Computed values

Calculations on recoil-free γ-ray resonance absorption by antimony-121 in SrGaSb in Pnma, no. 62 with r2SCAN+rVV10 yield a Sb Mössbauer shift δ (w.r.t. InSb) of 0.84 mm/s, a quadrupolar coupling constant at the Sb nucleus of -12.63 mm/s, an EFG V_zz (Sb) of 28.8 ×10²¹ V/m² and an asymmetry parameter of the electric field gradient at Sb of 0.29.

With r2SCAN, we obtain for recoil-free γ-ray resonance absorption by antimony-121 in VSbO4 in Pnna, no. 52 a Sb Mössbauer shift δ (w.r.t. InSb) of -5.25 mm/s, a quadrupolar coupling constant at the Sb nucleus of 14.15 mm/s, an EFG V_zz (Sb) of -32.3 ×10²¹ V/m² and an asymmetry parameter of the electric field gradient at Sb of 0.30.

With r2SCAN, we obtain for recoil-free γ-ray resonance absorption by antimony-121 in CsNpSbO6 in Imma, no. 74 a Sb Mössbauer shift δ (w.r.t. InSb) of 8.33 mm/s, a quadrupolar coupling constant at the Sb nucleus of 2.51 mm/s, an EFG V_zz (Sb) of -5.72 ×10²¹ V/m² and an asymmetry parameter of the electric field gradient at Sb of 0.07.

With r2SCAN, we obtain for the 121Sb Mössbauer spectrum of IrSbSe in Pca21 a Sb Mössbauer shift δ (w.r.t. InSb) of 0.48 mm/s, a quadrupolar coupling constant at the Sb nucleus of -16.67 mm/s, an EFG V_zz (Sb) of 38.0 ×10²¹ V/m² and an asymmetry parameter of the electric field gradient at Sb of 0.04.